crystal; space group; system; method; remark; result
Al4Zr3C6; R-3m; electron carriers; HSE06 + SOC; -; "Seebeck coefficient at 300 K and a carrier concentration of 1e+20 cm⁻³ -2 μV/K; Seebeck coefficient at 300 K and a carrier concentration of 1e+21 cm⁻³ -2 μV/K"
B1 NdSb; -; electron carriers; r2SCAN + SOC; The undoped crystal's own electrons and holes change the coefficient by 10 μV/K or more up to 10²⁰ per cm³ at 300 K, up to 10²¹ at 600 K and up to 10²¹ at 900 K, and the second set's often at heavier doping and lower temperature too. Those values hang on the overlap, and on giving electrons and holes the same relaxation time. r2SCAN can close a real gap. In the DFT code and without spin-orbit coupling, HSE06 gives these bands no gap; "Seebeck coefficient at 300 K and a carrier concentration of 1e+18 cm⁻³ -8 μV/K; Seebeck coefficient at 300 K and a carrier concentration of 1e+19 cm⁻³ -8 μV/K; Seebeck coefficient at 300 K and a carrier concentration of 1e+20 cm⁻³ -9 μV/K; Seebeck coefficient at 300 K and a carrier concentration of 1e+21 cm⁻³ -11 μV/K"
MgCd4Se5; I-4; electrons; r2SCAN + SOC; -; "Seebeck coefficient at 300 K and a carrier concentration of 1e+18 cm⁻³ -239 μV/K; Seebeck coefficient at 300 K and a carrier concentration of 1e+19 cm⁻³ -85 μV/K; Seebeck coefficient at 300 K and a carrier concentration of 1e+20 cm⁻³ -24 μV/K"
PtCs2; P63/mmc; hole carriers; HSE06 + SOC; The holes are so heavy that they may hop rather than move in bands, which the calculation assumes; "Seebeck coefficient at 300 K and a carrier concentration of 1e+18 cm⁻³ 778 μV/K; Seebeck coefficient at 300 K and a carrier concentration of 1e+19 cm⁻³ 580 μV/K; Seebeck coefficient at 300 K and a carrier concentration of 1e+20 cm⁻³ 385 μV/K; Seebeck coefficient at 300 K and a carrier concentration of 1e+21 cm⁻³ 204 μV/K"
Ba4SbPO; I4mm; electron carriers; r2SCAN + SOC; The undoped crystal's own electrons and holes change the coefficient by 10 μV/K or more up to 10¹⁸ per cm³ at 900 K, and the second set's often at heavier doping and lower temperature too. Those values hang on the gap, and on giving electrons and holes the same relaxation time. r2SCAN usually makes a gap too narrow. HSE06 gives these bands a gap of 1.07 eV; "Seebeck coefficient at 300 K and a carrier concentration of 1e+18 cm⁻³ -353 μV/K; Seebeck coefficient at 300 K and a carrier concentration of 1e+19 cm⁻³ -169 μV/K; Seebeck coefficient at 300 K and a carrier concentration of 1e+20 cm⁻³ -51 μV/K"
half-Heusler GaPtTa; -; electron carriers; HSE06 + SOC; -; "Seebeck coefficient at 300 K and a carrier concentration of 1e+18 cm⁻³ -453 μV/K; Seebeck coefficient at 300 K and a carrier concentration of 1e+19 cm⁻³ -259 μV/K; Seebeck coefficient at 300 K and a carrier concentration of 1e+20 cm⁻³ -96 μV/K; Seebeck coefficient at 300 K and a carrier concentration of 1e+21 cm⁻³ -39 μV/K"
SnSc2MgO6; R3; electron carriers; HSE06 + SOC; -; "Seebeck coefficient at 300 K and a carrier concentration of 1e+18 cm⁻³ -410 μV/K; Seebeck coefficient at 300 K and a carrier concentration of 1e+19 cm⁻³ -219 μV/K; Seebeck coefficient at 300 K and a carrier concentration of 1e+20 cm⁻³ -73 μV/K"
Ti2Ca2BaH14; I4/mmm; electron carriers; r2SCAN + SOC; -; "Seebeck coefficient at 300 K and a carrier concentration of 1e+18 cm⁻³ -504 μV/K; Seebeck coefficient at 300 K and a carrier concentration of 1e+19 cm⁻³ -309 μV/K; Seebeck coefficient at 300 K and a carrier concentration of 1e+20 cm⁻³ -133 μV/K; Seebeck coefficient at 300 K and a carrier concentration of 1e+21 cm⁻³ -35 μV/K"
Sr(IO3)2·H2O; C2/c; holes; r2SCAN + SOC; -; "Seebeck coefficient at 300 K and a carrier concentration of 1e+18 cm⁻³ 667 μV/K; Seebeck coefficient at 300 K and a carrier concentration of 1e+19 cm⁻³ 469 μV/K; Seebeck coefficient at 300 K and a carrier concentration of 1e+20 cm⁻³ 272 μV/K; Seebeck coefficient at 300 K and a carrier concentration of 1e+21 cm⁻³ 93 μV/K"
ZnBaAsF; P4/nmm; hole carriers; HSE06 + SOC; -; "Seebeck coefficient at 300 K and a carrier concentration of 1e+18 cm⁻³ 487 μV/K; Seebeck coefficient at 300 K and a carrier concentration of 1e+19 cm⁻³ 291 μV/K; Seebeck coefficient at 300 K and a carrier concentration of 1e+20 cm⁻³ 120 μV/K; Seebeck coefficient at 300 K and a carrier concentration of 1e+21 cm⁻³ 44 μV/K"
C3H10CaCl2N2O4; P-1; electron carriers; r2SCAN + SOC; The electrons are so heavy that they may hop rather than move in bands, which the calculation assumes; "Seebeck coefficient at 300 K and a carrier concentration of 1e+18 cm⁻³ -699 μV/K; Seebeck coefficient at 300 K and a carrier concentration of 1e+19 cm⁻³ -500 μV/K; Seebeck coefficient at 300 K and a carrier concentration of 1e+20 cm⁻³ -303 μV/K; Seebeck coefficient at 300 K and a carrier concentration of 1e+21 cm⁻³ -108 μV/K"
RuC4O4; Ibam; hole carriers; r2SCAN + SOC; -; "Seebeck coefficient at 300 K and a carrier concentration of 1e+18 cm⁻³ 678 μV/K; Seebeck coefficient at 300 K and a carrier concentration of 1e+19 cm⁻³ 480 μV/K; Seebeck coefficient at 300 K and a carrier concentration of 1e+20 cm⁻³ 282 μV/K; Seebeck coefficient at 300 K and a carrier concentration of 1e+21 cm⁻³ 91 μV/K"
IrInSe3; R-3; hole carriers; r2SCAN + SOC; The undoped crystal's own electrons and holes change the coefficient by 10 μV/K or more up to 10¹⁸ per cm³ at 300 K, up to 10²⁰ at 600 K and up to 10²⁰ at 900 K, and the second set's often at heavier doping and lower temperature too. Those values, of which some even have their sign reversed, hang on the gap, and on giving electrons and holes the same relaxation time. r2SCAN usually makes a gap too narrow. HSE06 gives these bands a gap of 0.73 eV; "Seebeck coefficient at 300 K and a carrier concentration of 1e+18 cm⁻³ 657 μV/K; Seebeck coefficient at 300 K and a carrier concentration of 1e+19 cm⁻³ 503 μV/K; Seebeck coefficient at 300 K and a carrier concentration of 1e+20 cm⁻³ 307 μV/K; Seebeck coefficient at 300 K and a carrier concentration of 1e+21 cm⁻³ 121 μV/K"
Ga4CaO7; C2/c; hole carriers; r2SCAN + SOC; -; "Seebeck coefficient at 300 K and a carrier concentration of 1e+18 cm⁻³ 690 μV/K; Seebeck coefficient at 300 K and a carrier concentration of 1e+19 cm⁻³ 492 μV/K; Seebeck coefficient at 300 K and a carrier concentration of 1e+20 cm⁻³ 292 μV/K; Seebeck coefficient at 300 K and a carrier concentration of 1e+21 cm⁻³ 85 μV/K"
BaZnCO3F2; P63/m; electron carriers; HSE06 + SOC; -; "Seebeck coefficient at 300 K and a carrier concentration of 1e+18 cm⁻³ -410 μV/K; Seebeck coefficient at 300 K and a carrier concentration of 1e+19 cm⁻³ -218 μV/K; Seebeck coefficient at 300 K and a carrier concentration of 1e+20 cm⁻³ -71 μV/K"
Ta2SrBa3O9; P-3m1; electron carriers; HSE06 + SOC; -; "Seebeck coefficient at 300 K and a carrier concentration of 1e+18 cm⁻³ -521 μV/K; Seebeck coefficient at 300 K and a carrier concentration of 1e+19 cm⁻³ -331 μV/K; Seebeck coefficient at 300 K and a carrier concentration of 1e+20 cm⁻³ -185 μV/K; Seebeck coefficient at 300 K and a carrier concentration of 1e+21 cm⁻³ -83 μV/K"
cubic Y2O3; -; hole carriers; r2SCAN + SOC; -; "Seebeck coefficient at 300 K and a carrier concentration of 1e+18 cm⁻³ 766 μV/K; Seebeck coefficient at 300 K and a carrier concentration of 1e+19 cm⁻³ 568 μV/K; Seebeck coefficient at 300 K and a carrier concentration of 1e+20 cm⁻³ 369 μV/K; Seebeck coefficient at 300 K and a carrier concentration of 1e+21 cm⁻³ 168 μV/K"
CdCu2SiSe2S2; Fmm2; hole carriers; r2SCAN + SOC; The undoped crystal's own electrons and holes change the coefficient by 10 μV/K or more up to 10¹⁸ per cm³ at 900 K, and the second set's often at heavier doping and lower temperature too. Those values hang on the gap, and on giving electrons and holes the same relaxation time. r2SCAN usually makes a gap too narrow. HSE06 gives these bands a gap of 1.86 eV; "Seebeck coefficient at 300 K and a carrier concentration of 1e+18 cm⁻³ 607 μV/K; Seebeck coefficient at 300 K and a carrier concentration of 1e+19 cm⁻³ 412 μV/K; Seebeck coefficient at 300 K and a carrier concentration of 1e+20 cm⁻³ 235 μV/K; Seebeck coefficient at 300 K and a carrier concentration of 1e+21 cm⁻³ 116 μV/K"
SnSr3Se4; Pmm2; electron carriers; r2SCAN + SOC; The undoped crystal's own electrons and holes change the coefficient by 10 μV/K or more up to 10¹⁸ per cm³ at 900 K, and the second set's often at heavier doping and lower temperature too. Those values hang on the gap, and on giving electrons and holes the same relaxation time. r2SCAN usually makes a gap too narrow. HSE06 gives these bands a gap of 0.98 eV; "Seebeck coefficient at 300 K and a carrier concentration of 1e+18 cm⁻³ -386 μV/K; Seebeck coefficient at 300 K and a carrier concentration of 1e+19 cm⁻³ -192 μV/K; Seebeck coefficient at 300 K and a carrier concentration of 1e+20 cm⁻³ -43 μV/K"
SnIn2MgAs4; I-42m; electron carriers; r2SCAN + SOC; The undoped crystal's own electrons and holes change the coefficient by 10 μV/K or more up to 10¹⁸ per cm³ at 900 K, and the second set's often at heavier doping and lower temperature too. Those values hang on the gap, and on giving electrons and holes the same relaxation time. r2SCAN usually makes a gap too narrow. HSE06 gives these bands a gap of 0.85 eV; "Seebeck coefficient at 300 K and a carrier concentration of 1e+18 cm⁻³ -142 μV/K; Seebeck coefficient at 300 K and a carrier concentration of 1e+19 cm⁻³ -45 μV/K"
ZnWO4; C2/c; electrons; HSE06 + SOC; -; "Seebeck coefficient at 300 K and a carrier concentration of 1e+18 cm⁻³ -662 μV/K; Seebeck coefficient at 300 K and a carrier concentration of 1e+19 cm⁻³ -464 μV/K; Seebeck coefficient at 300 K and a carrier concentration of 1e+20 cm⁻³ -268 μV/K; Seebeck coefficient at 300 K and a carrier concentration of 1e+21 cm⁻³ -102 μV/K"
Sn2Sr5P6; Pbam; electron carriers; HSE06 + SOC; -; "Seebeck coefficient at 300 K and a carrier concentration of 1e+18 cm⁻³ -323 μV/K; Seebeck coefficient at 300 K and a carrier concentration of 1e+19 cm⁻³ -148 μV/K; Seebeck coefficient at 300 K and a carrier concentration of 1e+20 cm⁻³ -61 μV/K"
SnCu2SeS2; Cmc21; electron carriers; HSE06 + SOC; -; "Seebeck coefficient at 300 K and a carrier concentration of 1e+18 cm⁻³ -222 μV/K; Seebeck coefficient at 300 K and a carrier concentration of 1e+19 cm⁻³ -77 μV/K; Seebeck coefficient at 300 K and a carrier concentration of 1e+20 cm⁻³ -37 μV/K"
Rb2SiF6; Fm-3m; hole carriers; r2SCAN + SOC; The holes are so heavy that they may hop rather than move in bands, which the calculation assumes; "Seebeck coefficient at 300 K and a carrier concentration of 1e+18 cm⁻³ 871 μV/K; Seebeck coefficient at 300 K and a carrier concentration of 1e+19 cm⁻³ 673 μV/K; Seebeck coefficient at 300 K and a carrier concentration of 1e+20 cm⁻³ 474 μV/K; Seebeck coefficient at 300 K and a carrier concentration of 1e+21 cm⁻³ 275 μV/K"